Calculated properties

Al5 In2 P3 Sb4 (Cm), neutral V_{Al} defect (site 5 of 5), 42-site supercell by LDA (remark: doubtful) -> total magnetic moment per cell 0.334 Bohr magnetons, maximum atom-resolved spin moment 0.044 Bohr magnetons
In1 Pd2 Rh1 Sc4 (R-3m) by r²SCAN -> ⟨V_Bader⟩(Sc) 11.2 Å³, ⟨V_Bader⟩(Rh) 26.7 Å³, ⟨V_Bader⟩(Pd) 25.6 Å³, ⟨V_Bader⟩(In) 26.6 Å³
β-Y(BH4)3, Li_{i} defect, host decomposition products as atomic reservoirs by r²SCAN with HSE06 band edges -> defect formation energy at mid-gap 0.13 eV
Bi1 Cs4 Pr3 S8 (R-3m) by r²SCAN+rVV10 -> conduction-band effective mass 0.60 mₑ
Co1 Cr2 O6 Ti1 (R3) by HSE06 -> calculated Eg 3.6 eV
Co2 Fe1 Zn1 (P4/mmm) by r²SCAN -> EFG tensor eigenvalue Vzz for Zn 1.44 ×10²¹ V/m², electric field gradient asymmetry η at the zinc nucleus 0.00, magnitude of CQ(Zn) 4.26 MHz, highest Zn NQR frequency 1.28 MHz
Ag2 Ca2 La1 (P4/mbm) by r²SCAN (remark: metallic, and in good metals electrons carry most of the heat) -> K/G 2.35, P-wave velocity VP 3.49 km/s, speed of sound (transverse waves) 1.82 km/s, mean sound velocity vm 2.04 km/s, θD 197 K, lower limit of lattice thermal conductivity 0.42 W m-1 K-1
Cl6 K2 Ru1 (C2/m) by r²SCAN+rVV10 shifted to the HSE06 gap -> calculated excess of the optical onset over the energy gap 1.16 eV, direct absorption onset at α = 10 μm⁻¹ 3.07 eV, direct absorption coefficient at 589 nm 0.54 per μm, limiting efficiency of a 0.5-micrometre-thick solar cell based on the direct absorption spectrum 8.6 %
Nb1 O6 V3 (R3) by r²SCAN+U -> site magnetic moment (max.) 1.99 Bohr magnetons, magnetisation μ0M 0.22 T, energy of the lowest non-ferromagnetic order relative to the ferromagnetic state -120 meV per magnetic atom
Hf1 S1 (I41md) by r²SCAN -> root-mean-square displacement of Hf along one axis at 298 K 0.054 Å, root-mean-square displacement of S along one axis at 298 K 0.061 Å
YAg2O4 (C2/c) by r²SCAN -> stiffness coefficient c11 211 GPa, stiffness coefficient c12 105 GPa, stiffness coefficient c13 113 GPa, stiffness coefficient c22 291 GPa, stiffness coefficient c23 115 GPa, stiffness coefficient c33 205 GPa
K4 Na1 Np3 O12 (I4/mmm) by r²SCAN+U -> maximum spin moment within an atomic sphere 0.91 Bohr magnetons, avg. spin splitting (VBM − 1 eV to VBM) 0.025 eV, average spin splitting in the lowest 1 eV of unoccupied states 0.014 eV, energy change from the most favourable altermagnetic order to the most favourable competing order 0.1 meV per magnetic atom
O11 Sr4 Zr4 (Amm2) by GGA-PBEsol -> V/N 14 Å3/atom
Au3 Co2 Cu5 Fe2 (Cm), -0.5% isotropic strain within the (001) plane by EAM (force field) -> energy difference ΔE with respect to the unstrained lattice 0.122 meV/atom, ⟨σ∥⟩ (tension positive) -0.308 GPa
O8 V3 Zn1 (Iba2), (110) slab, top layer O, then O and 2 O, from the bulk band edges by HSE06 -> surface electron affinity 4.4 eV
In1 Pd4 Si1 (Pnma) by r²SCAN -> Pd 4d contribution to N(EF) in states per eV per Pd atom 0.19, In 5s contribution to N(EF) in states per eV per In atom 0.089, In 5p contribution to N(EF) in states per eV per In atom 0.35, Si 3p contribution to N(EF) in states per eV per Si atom 0.36